gamma titanium aluminide by DFT (LDA) → basal-plane ρλ 7.761 10⁻¹⁶ Ω m², c-axis resistivity scaling figure of merit (ρ0λ) 10.05 10⁻¹⁶ Ω m²
Pb2TiTcO6 (C2/m) by DFT (r2SCAN) → density ρ 8.78 g/cm^3, E_hull (compound itself excluded from the hull) 11 meV atom⁻¹, atomisation energy per atom 5.37 eV atom⁻¹
TlCuF6 (R-3) by r2SCAN+rVV10 → density ρ 6.36 g/cm^3, E_hull (compound itself excluded from the hull) 28 meV atom⁻¹, atomisation energy per atom 3.33 eV atom⁻¹
rhombohedral As4O7 (R-3m) by hybrid DFT (HSE06) → computed bandgap 5.16 eV
trigonal Sn2GeTe3 (P-3m1), -1% biaxial strain in the (11-20) plane by DFT (PBEsol) → cell volume per atom 28.9 Å³ per atom
SrHgSn2O6 (Pmn21), temperature: 300 by DFT (r2SCAN) → LTC in the direction of easiest heat flow at room temperature from the phonon Boltzmann equation at the r2SCAN level 1.86 W m-1 K-1, lattice thermal conductivity along the least conductive direction at room temperature (BTE, r2SCAN) 1.56 W m-1 K-1, ratio of largest to smallest principal lattice thermal conductivity at room temperature from the phonon Boltzmann equation at the r²SCAN level 1.19, Tr(κL)/3 of the isotopically pure material at room temperature (BTE, r2SCAN functional) 1.69 W m-1 K-1, mode-averaged phonon linewidth normalized by frequency at room temperature with the r2SCAN meta-GGA 5.1 %, off-diagonal share of the lattice thermal conductivity at room temperature from r2SCAN Boltzmann transport 34 %
hexagonal lanthana, at 3 GPa by rSCAN → computed bandgap 4.27 eV [experimental value: La2O3 (P-3m1) at ambient pressure: band gap 5.5 eV]
orthorhombic tin(II) chloride phosphate (Sn2(PO4)Cl) (Ama2) by r2SCAN+rVV10 → density ρ 4.41 g/cm^3, E_hull (compound itself excluded from the hull) -14 meV atom⁻¹, atomisation energy per atom 4.79 eV atom⁻¹